DFT results

Calculations on BaAl(PO4)2 [P-3m1] with DFT-HSE06 yield a computed band-gap energy of 0.00 eV.
With HISS+SOC, we obtain for SbSeCl [C2/m] (+3% biaxial strain in the (100) plane, other dimensions held) a computed band-gap energy of 1.66 eV.
Calculations on BaAu4In2 [I4/mmm] with DFT-HSE06 yield a computed band-gap energy of 0.00 eV.
With DFT-HSE06, we obtain for C<sub>32</sub>H<sub>20</sub>Co<sub>2</sub>N<sub>2</sub>O<sub>8</sub> [No. 12] a computed band-gap energy of 2.83 eV.
With DFT-HSE06, we obtain for HfTiGa2 [P4/mmm] a computed band-gap energy of 0.00 eV.
With DFT-r2SCAN, we obtain for VAl<sub>2</sub>Fe [No. 69] a computed band-gap energy of 0.00 eV.
Calculations on CaYCuZn [No. 216] with HSEsol yield a computed band-gap energy of 0.00 eV.
With DFT-r2SCAN, we obtain for TiRhCuAl [No. 216] a computed band-gap energy of 0.00 eV.
With DFT-HSE06, we obtain for Ra<sub>3</sub>Pa<sub>2</sub>O<sub>7</sub> [No. 139] a computed band-gap energy of 0.68 eV.
With DFT-HSE06, we obtain for Rb<sub>2</sub>PaNpSe<sub>4</sub> [No. 10] a computed band-gap energy of 0.00 eV.
With DFT-HSE06, we obtain for BaMg<sub>2</sub>P<sub>2</sub> [No. 70] a computed band-gap energy of 1.61 eV.
With LC-ωPBE, we obtain for AgInGeTe<sub>4</sub> [No. 82] a computed band-gap energy of 5.31 eV.